{"formula": "Cu3AsSeS3", "sg": "Ama2", "xc": "HSE", "remark": "doubtful: it includes the strain energy of another functional's geometry", "ΔE vs. Cm order [meV/atom]": 3.774}